Simulation summary

K2BeSiS4(010) surface [P2/c], sites: 1 | the study of adsorption in the RPA (on RPBE's orbitals and r²SCAN's structures) | RPA adsorption energy of H2O -0.57 eV